r2SCAN+rVV10 gives RhO2 in P-3m1 (remark: the magnetic order is undecided) a total magnetic moment of 0.00 μB/formula unit.
HSE06 hybrid DFT gives Cs$_5$AuSe$_2$ in #44 a net magnetic moment of 0.00 μB per formula unit.
r2SCAN+rVV10 predicts that MgSc$_6$In$_7$Te$_{14}$ in #148 has a total magnetic moment of 0.00 μB/formula unit.
DFT-LDA gives Cd$_2$WVN$_4$ in #187 a magnetic moment of 0.31 μB/formula unit.
r2SCAN meta-GGA predicts that Cr$_2$F$_5$ (chromium(II,III) fluoride) in #15 has a net magnetic moment per formula unit of 0.00 μB.
r2SCAN meta-GGA predicts that BaBe$_2$(BO$_3$)$_2$ in #70 has a total magnetic moment per formula unit of 0.00 μB.
r2SCAN+rVV10 gives LaGaO$_3$ (lanthanum gallate) in #74 a total magnetic moment of 0.00 μB/formula unit.
r2SCAN meta-GGA gives BiPO$_4$ (bismuth phosphate) in #62 a net moment per formula unit of 0.00 μB.